DFT results

1. C5H5ClIAs (space group P21/m), at 1 GPa: DFT (r2SCAN) (remark: doubtful) average electron effective mass 1.54 m0
2. RbCrV2O7 (space group P2/c), (11-2) surface, ending in half a plane of O over half a plane of O and O: r²SCAN+U E − E$_{VBM}$ of occupied surface states 0.36 eV, mean tensile surface stress (τ$_{11}$ + τ$_{22}$)/2 0.7 N/m
3. tin sesquioxide, point defect Bi$_{Sn}$ (6-fold site) in a sheet, 1-in-12 replacement: DFT (PBEsol) (remark: doubtful) E$_{vac}$ − E$_{CBM}$ 5.4 eV
4. PtFeTi$_2$Sb$_2$ (space group #122): DFT (r2SCAN) (remark: signs depend on the cell's orientation) d14 coefficient for second-harmonic generation -15.2 pm/V
5. Au$_4$BaSb$_4$ (space group #86): r²SCAN+rVV10 magnitude of C$_Q$(Sb) 394 MHz, highest Sb NQR frequency 112 MHz
6. Ni$_9$CaSi$_3$ (space group #12): DFT (r2SCAN) ratio of absorption cross-section to particle volume for a small sphere suspended in water at wavelengths of 400 to 700 nm 20 μm²/μm³, ratio of absorption cross-section to particle volume for a small sphere suspended in water at wavelengths of 700 to 1350 nm 4.4 μm²/μm³
7. W$_2$AgErO$_8$ (space group #12), at a temperature of 300 K: DFT (r2SCAN) median mean free path of heat-carrying phonons 4.7 nm, median group velocity v$_g$ of the heat carriers 1.7 km s⁻¹, median phonon scattering time for heat-carrying modes 3.3 ps
8. brannerite-type MgV2O6 (space group C2/m), N on O's site, site 4i at 0.31 0 0.44: r²SCAN with HSE06 band edges number of unpaired electrons in the +3 charge state 0.00, number of unpaired electrons in the +2 charge state 1, number of unpaired electrons in the +1 charge state 0.00, number of unpaired electrons in the -1 charge state 0.00
9. ZnAgMg (space group #74): WC density of states within about 0.2 eV of the Fermi energy 0.261 states/eV per atom
10. Mg$_6$Sr$_5$Ba (space group #65): DFT (r2SCAN) modulus of rigidity 11.4 GPa, modulus of elasticity 28.7 GPa, Poisson's ratio 0.26, calculated density 2.64 g/cc, modulus of hydrostatic compression 19.7 GPa, universal anisotropy index (5G_V/G$_R$ + K$_V$/K$_R$ − 6) 2.6
11. Ti3Mo2Au (space group P4/mmm): DFT (r2SCAN) volume 16 Å^3/atom
12. güggenite (Cu$_2$MgO$_3$), applied [100]–[001] shear of +4.5%: DFT (r2SCAN) density of states within about 0.4 eV of the Fermi energy 0.350 states/eV per atom, strain energy 4.013 meV atom⁻¹, shear stress component 2.834 GPa
13. Tl(0001)–1L phosphorene interface: r²SCAN+rVV10 with HSE06 band edges (remark: this method failed a lab check: a barrier's change between two contacts, against spectra) n-SBH 0.29 eV, p-SBH 1.227 eV
14. FeMnYGe$_2$ (space group #119): DFT (LDA) density of states within about 0.2 eV of the Fermi energy 0.513 states/eV per atom, spin polarisation in the vicinity of the Fermi level -17.41 %, largest local spin magnetic moment μ$_{spin}$ 2.093 μ_B, magnetocrystalline anisotropy energy (positive for an easy axis) 0.094 meV atom⁻¹, volumetric magnetocrystalline anisotropy K$_{mc}$ (positive for easy axis, negative for easy plane) 0.985 MJ/m³, M$_{orb}$ for the most magnetic atomic species 0.028 μ_B
15. 2H-molybdenum sulfide selenide (space group #186): DFT (r2SCAN) Fröhlich effective mass for holes 0.83 m0, electron effective mass in the Fröhlich model 0.62 m0
16. ordered Ba$_{0.75}$Sr$_{0.25}$NiO$_2$ (space group #44), uniaxial [001] strain of -1%: DFT (r2SCAN) theoretical minimum direct band gap 0.840 eV